First-principles data

[DFT (r2SCAN)] (10-1) AgHgVO4 surface (C2, no. 5), top layer O, then O, from the bulk band edges: E_vac − E_CBM = 5.04 eV
[DFT (PBEsol)] (110) Pb4CdS5 surface (I4, no. 79), film thickness 12.9 Å: E_vac − E_CBM = 3.21 eV
[hybrid DFT (HSE06)] (11-20) Hg3ZnSe2Te2 surface (R3m, no. 160), film thickness 11.0 Å: E_vac − E_CBM = 4.33 eV
[r2SCAN+U] CsMn2V2O7Cl (Pma2), (010) surface, ending in half a plane of Mn2Cl2 over Cs, from the bulk band edges: E_vac − E_CBM = 3.61 eV
[DFT (r2SCAN)] Ti3SnO8 (P2), (100) surface, ending in 2 O over 2 Ti, from the bulk band edges: E_vac − E_CBM = 5.33 eV
[DFT (PBEsol)] Cu2CdGeS3Se (Cm), (010) surface, 3.9 Å film: E_vac − E_CBM = 4.15 eV
[r2SCAN+rVV10] (130) C10H8N6Se2Zn surface (Cmce, no. 64), top layer H, then HSe, 2 C (out of C4H2N), N, C, CH (out of C4H2N), H, N, Zn, HSe, C3HN (out of C4H2N), N, C, N, C3H2N (out of C4H2N), Se (out of HSe), H, N, Zn, N and HSe, from the bulk band edges: E_vac − E_CBM = 3.72 eV
[DFT (r2SCAN)] Sr2BN2I (P21/m), (210) surface, ending in 2 N over SrN2, from the bulk band edges: E_vac − E_CBM = 1.43 eV
[DFT (r2SCAN)] (110) BaCuO2 surface (Cmcm, no. 63), top layer Ba, then O, from the bulk band edges: E_vac − E_CBM = 1.49 eV
[hybrid DFT (HSE06)] PbF2 (Fm-3m), (110) surface, ending in half a plane of PbF2 over PbF2, from the bulk band edges: E_vac − E_CBM = 1.54 eV
[hybrid DFT (HSE06)] (010) KGeF3 surface (P2_1/m, no. 11), film thickness 11.2 Å: E_vac − E_CBM = 1.36 eV
[r2SCAN+rVV10] (201) La2S3 surface (Pnma, no. 62), top layer La (out of LaS), then a half-occupied layer of S, S (out of LaS), S, La (out of LaS), S, a half-occupied layer of S, S (out of LaS) and 4 La, from the bulk band edges: E_vac − E_CBM = 3.94 eV